The (001) surface of Nb4CuSi (P4/mcc) (ending in 4 Nb over CuSi) was studied in r2SCAN, where its work function equals 4.06 eV.
tetragonal Fe<sub>5</sub>Co(213) surface (P4/mmm, #123) was studied in r2SCAN, where its work function equals 4.13 eV.
tetragonal TaCu<sub>2</sub>Al(110) surface (P4mm, #99) (9.9 Å thick film) was studied in PBEsol, where its work function equals 4.44 eV.
tetragonal Zr<sub>2</sub>Sb(116) surface (I4/mmm, #139) was studied in r2SCAN, where its work function equals 3.64 eV.
Within r2SCAN, CrB-type manganese monoboride(101) surface is found to have a work function of 4.87 eV.
Within PBEsol, a neutral Mo-on-Ta antisite in a sheet of TaMoSe4 (36-atom cell) is found to have a work function of 5.43 eV.
orthorhombic Ta<sub>2</sub>CoB<sub>2</sub>(112) surface (Immm, #71) was studied in r2SCAN, where its work function equals 4.57 eV.
As substituting for Si in a sheet of SiP (1 in 32) was studied in r2SCAN+rVV10, where its work function equals 4.56 eV.